Computed values

r²SCAN gives Ni6CrTi [#187] an avg. Bader charge (Ti) of 1.45 e, an avg. Bader charge (Cr) of 0.87 e and an avg. Bader charge (Ni) of -0.39 e.
r²SCAN predicts that Ca2Pt2Sn3 [C2/m] has an avg. Bader charge (Ca) of 1.40 e, an avg. Bader charge (Pt) of -1.50 e and an avg. Bader charge (Sn) of 0.07 e.
r²SCAN+U predicts that VSiO9P2 [#130] has an avg. Bader charge (V) of 2.21 e, an avg. Bader charge (Si) of 3.37 e, an avg. Bader charge (P) of 3.92 e and an avg. Bader charge (O) of -1.49 e.
r²SCAN gives Pt2LaGeSi [#129] an avg. Bader charge (La) of 1.65 e, an avg. Bader charge (Pt) of -1.33 e, an avg. Bader charge (Ge) of 0.23 e and an avg. Bader charge (Si) of 0.79 e.
r²SCAN+rVV10 gives C9H6BrNO [#15] an avg. Bader charge (C) of 0.18 e, an avg. Bader charge (H) of 0.17 e, an avg. Bader charge (O) of -1.23 e, an avg. Bader charge (N) of -1.32 e and an avg. Bader charge (Br) of -0.08 e.
r²SCAN gives TaFrN2 [#122] an avg. Bader charge (Fr) of 0.81 e, an avg. Bader charge (Ta) of 2.49 e and an avg. Bader charge (N) of -1.65 e.
r²SCAN gives Heusler Ni2MnSb [Fm-3m] an avg. Bader charge (Ni) of -0.33 e, an avg. Bader charge (Mn) of 0.73 e and an avg. Bader charge (Sb) of -0.07 e.
r²SCAN predicts that IrRh12Mn3 [#123] has an avg. Bader charge (Mn) of 0.91 e, an avg. Bader charge (Rh) of -0.22 e and an avg. Bader charge (Ir) of -0.13 e.
r²SCAN predicts that Ca3In2Sn4 [C2/m] has an avg. Bader charge (Ca) of 1.38 e, an avg. Bader charge (In) of -0.15 e and an avg. Bader charge (Sn) of -0.96 e.
r²SCAN gives Sn4Ir3MgSr2 [#115] an avg. Bader charge (Sr) of 1.41 e, an avg. Bader charge (Mg) of 1.53 e, an avg. Bader charge (Ir) of -1.49 e and an avg. Bader charge (Sn) of 0.03 e.
r²SCAN+rVV10 predicts that cubic BiAuCa has an avg. Bader charge (Ca) of 1.42 e, an avg. Bader charge (Au) of -1.09 e and an avg. Bader charge (Bi) of -0.33 e.
r²SCAN gives Tl2Zn3TcF12 [R-3m] an avg. Bader charge (Tl) of 0.91 e, an avg. Bader charge (Zn) of 1.53 e, an avg. Bader charge (Tc) of 2.42 e and an avg. Bader charge (F) of -0.74 e.
r²SCAN predicts that GaS2H [#33] has an avg. Bader charge (Ga) of 1.32 e, an avg. Bader charge (H) of 0.09 e and an avg. Bader charge (S) of -0.70 e.
r²SCAN predicts that La4NiAu3 [Pmm2] has an avg. Bader charge (La) of 1.41 e, an avg. Bader charge (Ni) of -1.19 e and an avg. Bader charge (Au) of -1.48 e.
r²SCAN gives Al4NiSrSi2 [#123] an avg. Bader charge (Sr) of 1.32 e, an avg. Bader charge (Ni) of -3.77 e, an avg. Bader charge (Al) of 1.63 e and an avg. Bader charge (Si) of -2.03 e.
r²SCAN predicts that KGaH4 (potassium tetrahydrogallate) [#62] has an avg. Bader charge (K) of 0.85 e, an avg. Bader charge (Ga) of 1.05 e and an avg. Bader charge (H) of -0.48 e.